Calculated properties

Compound	Symmetry	Theory	Mean energy for a set of vacant lattice sites [eV]
NdPt₂Si₂	P4/nmm, No. 129	r2SCAN	1.14